Within PBE, YSn<sub>3</sub>Sb<sub>4</sub> in Pm-3m is found to have a density of 6.39 g/cc, a formation energy ΔE<sub>cp</sub> relative to the most competing phases of 86 meV per atom, a cohesive energy of the solid of 3.27 eV/atom and an electronic density of states at the Fermi level N(E<sub>F</sub>) of 0.60 per eV per atom.

Mg<sub>4</sub>MnO<sub>5</sub> in I4/m (double counting: following, kelvin: 600) was studied in PBEsol+DMFT at 600 K, where its magnetic-ion contribution to the states at the poorer edge of the DMFT gap (0 if there is no gap or a wide band sets it) equals 0.0 % and its average long-lived magnetic moment of the Mn atoms from DMFT equals 4.8 μB.